Calculated properties

Crystal & Symmetry & Method & Bulk modulus K [GPa] \\
\hline
ScNi3Ga2 & P6/mmm & r²SCAN & 150 \\